Computed values

HfZrCuZn [F-43m] by r2SCAN -> wavelength (dip in reflectance) 420 nm, reflectance (dip in reflectance) 42 %
La₂Ni₄PdSb₃ [P-4m2] by r2SCAN -> wavelength (dip in reflectance) 390 nm, reflectance (dip in reflectance) 35 %